First-principles data

compound & symmetry & case & theory & remark & result & experiment \\
\hline
VFe2Ni & R-3m & - & r2SCAN & doubtful; without LO-TO splitting & top optical phonon 316 cm-1 & - \\
Ruddlesden-Popper Sr3Fe2O6 & - & - & r²SCAN+U & - & bulk modulus 122 GPa & - \\
SiO2 on Si(001), rough model & - & - & r²SCAN+rVV10 & not checked against measurements & electronic permittivity of the film along the normal 2.13 & - \\
stannite Cu2ZnSiTe4 & I-42m & Al_i center & r²SCAN+rVV10, against HSE06's band edges & - & defect's deepest level, from the nearer band edge 0.14 eV & - \\
Cd2GeI6 & P-3m1 & - & r²SCAN+D4 & - & bulk modulus 16 GPa & - \\
osmium ruthenium iron phosphide (OsRuFe2P8) & C2/m & +1% uniaxial strain parallel to [001] & r2SCAN & - & energy relative to the unstrained cell 2.012 meV/atom; uniaxial stress, positive in tension 4.623 GPa & - \\
ordered Cs0.5Rb1.5SbF5 & Amm2 & - & LDA & - & energy of formation -2.73 eV/atom & - \\
ScVO4 & Cmcm & Sc vacancy & r²SCAN with HSE06 band edges & further charges may be stable & emission width at 300 K (electron capture at charge -2) 0.76 eV & - \\
MnFe3Co2 & Cmmm & - & PBEsol & - & bulk modulus 224 GPa & - \\
yttrium iridium silicide (YIr3Si7) & R-3c & - & r2SCAN & - & nearest neighbours (Ir–Si) 2.44 Å; nearest neighbours (Y–Ir) 3.07 Å & - \\
tantalum telluride (TaTe5) & Cmcm & - & r²SCAN+rVV10 & - & mean Bader charge (Ta) 1.38 e; mean Bader charge (Te) -0.28 e & - \\
Au8Sn & I4/mmm & on the lattice of Pt8Sn & HSE03 & - & theoretical band gap 0.00 eV & - \\
CaSc2O4 & Pnma & - & r2SCAN & - & mean linear thermal expansion at 300 K 10.1 ppm/K; mean linear thermal expansion from 300 to 1000 K 11.5 ppm/K; fully quasi harmonic thermal expansion at 300 K 10.5 ppm/K; mean Gruneisen parameter at 300 K 1.67; thermal pressure at 300 K 4.6 MPa/K; zero point swelling 0.82 % of volume & - \\
austenite (iron) & - & (111) surface & RPBE & - & adsorption energy of COOH by RPBE -0.87 eV; adsorption energy of HCOO by RPBE -1.30 eV; adsorption energy of COOH less that of HCOO by RPBE 0.437 eV & - \\
hafnium disilicide (HfSi2) & P6_222 & - & r2SCAN & - & states at the Fermi level 0.33 per eV per atom & - \\
scandium titanium nitride (ScTi3N3) & Cm & spin-orbit: if heavy & r²SCAN with the coupling to phonons & - & Sommerfeld coefficient γ in r2SCAN, with any correction for spin-orbit coupling 9.29 mJ/(mol K²) & - \\
Rb8Cu3Pd9S16 & Cm & - & r²SCAN+rVV10 & - & net moment 0.00 μB/atom & - \\
C40 vanadium disilicide & P6_222 & - & AM05 & - & energy of formation -0.66 eV/atom & formation enthalpy -0.43364 eV/atom (298 K) \\
yttrium rhodium oxide (Y6RhO12) & R-3 & - & r2SCAN & - & bulk over shear modulus 2.27; longitudinal sound speed 6.72 km/s; transverse sound speed 3.54 km/s; mean sound speed 3.96 km/s; Debye temperature 496 K; minimum lattice thermal conductivity 1.4 W/(m K) & - \\
CaSiO3 & C2/m & - & r2SCAN & - & theoretical least direct gap 5.64 eV & - \\
rock-salt ScSb & Fm-3m & - & Eliashberg theory (on r²SCAN's linear response, with PBEsol's spin-orbit correction) & - & Sommerfeld coefficient γ in r2SCAN, with any correction for spin-orbit coupling 0.75 mJ/(mol K²); superconducting temperature by anisotropic Eliashberg theory in r2SCAN, with any correction for spin-orbit coupling 0.0 K; electron-phonon coupling λ in r2SCAN, with any correction for spin-orbit coupling 0.10; superconducting temperature by isotropic Eliashberg theory in r2SCAN, with any correction for spin-orbit coupling 0.0 K; product of λ and the phonons' mean square energy 46.6 meV²; logarithmic mean energy of the phonons that couple in r2SCAN, with any correction for spin-orbit coupling 18.2 meV & - \\
iron platinum silicide (FePtSi2) & P4/mmm & - & mBEEF & - & net moment 0.38 μB/atom & - \\
lanthanum molybdenum nitride (LaMoN3) & Cm & - & r2SCAN & - & density 6.70 g/cm³; energy above competing phases 14 meV/atom; cohesive energy 5.87 eV/atom & - \\
lanthanum rhodium iridium phosphide (LaRhIrP2) & P4/nmm & - & r2SCAN & - & permittivity at 633 nm (ε1) 2.3; permittivity at 633 nm (ε2) 15 & - \\
Al2Se3 & Imm2 & at 300 K & r²SCAN+rVV10 & - & cubic forces at classical thermal displacements percent of harmonic 17; four phonon percent of heat carrying phonons scattering 13; tunnelling percent of conductivity 1 & - \\
Sb6WO12 & R-3 & - & PBEsol & - & energy of formation -1.56 eV/atom & - \\
C6H5O4N3 & P2_1/c & F_O center & the study of a defect in HSE06 (with r²SCAN+rVV10's lattice and size correction) & - & dopant donor level below the conduction-band bottom, by HSE06 2.09 eV; defect's acceptor level by HSE06, above the valence-band top 2.65 eV; defect's deepest level by HSE06, from the nearer band edge 0.73 eV & - \\
La3AsS3 & P2_1/m & - & r2SCAN & - & energy of formation -2.28 eV/atom & - \\
dicesium trisulfide (Cs2S3) & Cmc2_1 & - & r²SCAN+rVV10 & - & nearest neighbours (S–S) 2.09 Å; nearest neighbours (Cs–S) 3.40 Å & - \\
BaSb2B2O7 & R32 & Co_Sb center, in the growth environment that most promotes this defect & r²SCAN with HSE06 band edges & - & formation energy with Fermi level at valence band top (charge +2) 2.46 eV; formation energy with Fermi level at valence band top (charge +1) 2.05 eV; formation energy with Fermi level at valence band top (charge 0) 2.21 eV; formation energy with Fermi level at valence band top (charge -1) 4.38 eV; formation energy with Fermi level at valence band top (charge -2) 8.04 eV & - \\
Ti2CBi & Pmmn & - & r²SCAN+rVV10 & - & shear modulus 37.8 GPa; Young's modulus 95.7 GPa; Poisson ratio 0.27; density 7.47 g/cm³; hydrostatic bulk modulus 49.7 GPa; universal anisotropy index 7.9 & - \\
cesium uranium sulfide (Cs4US4) & I-42m & - & r²SCAN+rVV10 & - & hole mass (in the ab plane) 21 m_e & - \\